Computed values

Crystal	Space group	Functional	Result
Ti2NbP	Cmcm	r2SCAN meta-GGA	interband contribution to ε_2 at 3 eV 17; interband contribution to ε_2 at 5 eV 8.9
Mo4Zn5	I4/mmm	r2SCAN meta-GGA	interband contribution to ε_2 at 0.5 eV 44; interband contribution to ε_2 at 0.75 eV 36; interband contribution to ε_2 at 1 eV 34; interband contribution to ε_2 at 1.25 eV 32; interband contribution to ε_2 at 1.5 eV 32; interband contribution to ε_2 at 2 eV 23
Y2MgSn2	P4/mbm	r2SCAN meta-GGA	interband contribution to ε_2 at 3 eV 16; interband contribution to ε_2 at 5 eV 6.9
NbSb2	C2/m	r2SCAN meta-GGA	interband contribution to ε_2 at 0.5 eV 24; interband contribution to ε_2 at 0.75 eV 19; interband contribution to ε_2 at 1 eV 16; interband contribution to ε_2 at 1.25 eV 15; interband contribution to ε_2 at 1.5 eV 16; interband contribution to ε_2 at 2 eV 19
PtAuIn	Pmc2_1	r2SCAN meta-GGA	interband contribution to ε_2 at 3 eV 9.0; interband contribution to ε_2 at 5 eV 6.6
PtAg3	R-3m	r2SCAN meta-GGA	interband contribution to ε_2 at 3 eV 7.3; interband contribution to ε_2 at 5 eV 4.8
BaCuInSn2	Imm2	r2SCAN meta-GGA	interband contribution to ε_2 at 3 eV 14; interband contribution to ε_2 at 5 eV 5.5
VRu2Pd	P4/mmm	r2SCAN meta-GGA	interband contribution to ε_2 at 3 eV 24; interband contribution to ε_2 at 5 eV 6.5
Ba3Mg2Au4Zn2	P-3m1	r2SCAN meta-GGA	interband contribution to ε_2 at 0.5 eV 56; interband contribution to ε_2 at 0.75 eV 40; interband contribution to ε_2 at 1 eV 30; interband contribution to ε_2 at 1.25 eV 28; interband contribution to ε_2 at 1.5 eV 21; interband contribution to ε_2 at 2 eV 13
SrCaAu6	Pm-3	r2SCAN meta-GGA	interband contribution to ε_2 at 3 eV 13; interband contribution to ε_2 at 5 eV 4.8
Nb3N	Pnma	r2SCAN meta-GGA	interband contribution to ε_2 at 3 eV 20; interband contribution to ε_2 at 5 eV 12
C24H24Cl6Sb	P-1	r2SCAN+rVV10	interband contribution to ε_2 at 0.5 eV 0.00; interband contribution to ε_2 at 0.75 eV 0.01; interband contribution to ε_2 at 1 eV 0.04; interband contribution to ε_2 at 1.25 eV 0.02; interband contribution to ε_2 at 1.5 eV 0.05; interband contribution to ε_2 at 2 eV 2.6
PrPdAl	P-62m	r2SCAN meta-GGA	interband contribution to ε_2 at 0.5 eV 70; interband contribution to ε_2 at 0.75 eV 55; interband contribution to ε_2 at 1 eV 38; interband contribution to ε_2 at 1.25 eV 33; interband contribution to ε_2 at 1.5 eV 15; interband contribution to ε_2 at 2 eV 18
Zr5Bi3N	P6_3/mcm	r2SCAN meta-GGA	interband contribution to ε_2 at 0.5 eV 50; interband contribution to ε_2 at 0.75 eV 44; interband contribution to ε_2 at 1 eV 35; interband contribution to ε_2 at 1.25 eV 34; interband contribution to ε_2 at 1.5 eV 28; interband contribution to ε_2 at 2 eV 21
SrAuZn2Si	I4mm	r2SCAN meta-GGA	interband contribution to ε_2 at 0.5 eV 25; interband contribution to ε_2 at 0.75 eV 8.0; interband contribution to ε_2 at 1 eV 5.9; interband contribution to ε_2 at 1.25 eV 7.5; interband contribution to ε_2 at 1.5 eV 9.9; interband contribution to ε_2 at 2 eV 19
Y3RuAl3	C2/m	r2SCAN meta-GGA	interband contribution to ε_2 at 3 eV 11; interband contribution to ε_2 at 5 eV 6.9
PtZnGa2	Cmcm	r2SCAN meta-GGA	interband contribution to ε_2 at 3 eV 18; interband contribution to ε_2 at 5 eV 7.9
La6Zn5Al	Cmmm	r2SCAN meta-GGA	interband contribution to ε_2 at 0.5 eV 32; interband contribution to ε_2 at 0.75 eV 23; interband contribution to ε_2 at 1 eV 32; interband contribution to ε_2 at 1.25 eV 38; interband contribution to ε_2 at 1.5 eV 31; interband contribution to ε_2 at 2 eV 21
Y2CrAgC	P4/mmm	r2SCAN meta-GGA	interband contribution to ε_2 at 3 eV 9.1; interband contribution to ε_2 at 5 eV 5.4
Nb2NiB2	Cmmm	r2SCAN meta-GGA	interband contribution to ε_2 at 0.5 eV 71; interband contribution to ε_2 at 0.75 eV 44; interband contribution to ε_2 at 1 eV 30; interband contribution to ε_2 at 1.25 eV 23; interband contribution to ε_2 at 1.5 eV 23; interband contribution to ε_2 at 2 eV 23
Sc2Pd4In3	P-3m1	r2SCAN meta-GGA	interband contribution to ε_2 at 3 eV 15; interband contribution to ε_2 at 5 eV 8.8
Hf6Ni2S	C2/m	r2SCAN meta-GGA	interband contribution to ε_2 at 0.5 eV 67; interband contribution to ε_2 at 0.75 eV 45; interband contribution to ε_2 at 1 eV 36; interband contribution to ε_2 at 1.25 eV 27; interband contribution to ε_2 at 1.5 eV 22; interband contribution to ε_2 at 2 eV 18
Sc5In2Bi	I4/mcm	r2SCAN meta-GGA	interband contribution to ε_2 at 3 eV 11; interband contribution to ε_2 at 5 eV 9.5
Co3SnB	Pm-3m	r2SCAN meta-GGA	interband contribution to ε_2 at 3 eV 6.6; interband contribution to ε_2 at 5 eV 16